When La₂Ga₆Al (P-3m1, trigonal) is calculated with r²SCAN, the shear modulus is 47 GPa and the Young's modulus is 117 GPa.
We ran r²SCAN on Ta₂NbP (Cmcm, orthorhombic) and found that its permittivity at 633 nm (ε1) is 1.5 and its permittivity at 633 nm (ε2) is 24.